Computed values

* LaAg (Cmcm): r²SCAN reflectance trough wavelength 420 nm, reflectance R(λ_dip) 42 %
* silver copper manganese oxide (AgCu3Mn4O12) (Im-3, #204): r2SCAN+U reflectance trough wavelength 700 nm, reflectance R(λ_dip) 27 %
* VFeRu intermetallic (P-3m1, #164): r²SCAN reflectance trough wavelength 650 nm, reflectance R(λ_dip) 57 %
* potassium plutonium nitride (KPuN2) (R-3m, #166): r²SCAN reflectance trough wavelength 630 nm, reflectance R(λ_dip) 15 %
* Sc3MgRh4 intermetallic (R-3m, #166): r²SCAN reflectance trough wavelength 440 nm, reflectance R(λ_dip) 33 %
* NaLa4Se5 (I4/m): r2SCAN+rVV10 reflectance trough wavelength 660 nm, reflectance R(λ_dip) 10 %
* Sr2CaMg3 intermetallic (P4/mmm, #123): r²SCAN reflectance trough wavelength 680 nm, reflectance R(λ_dip) 54 %
* yttrium scandium gold nitride (Y2ScAuN) (P4/mmm, #123): r²SCAN reflectance trough wavelength 420 nm, reflectance R(λ_dip) 32 %
* Y2Zn5Al3 intermetallic (P-4m2, #115): r²SCAN reflectance trough wavelength 420 nm, reflectance R(λ_dip) 56 %
* Y2MgZn2 intermetallic (P4/mbm, #127): r²SCAN reflectance trough wavelength 720 nm, reflectance R(λ_dip) 51 %
* NbRuRhGe (I-4m2): r²SCAN reflectance trough wavelength 550 nm, reflectance R(λ_dip) 54 %
* Ba4Se2BrCl (P2/m): r2SCAN+rVV10 reflectance trough wavelength 540 nm, reflectance R(λ_dip) 1 %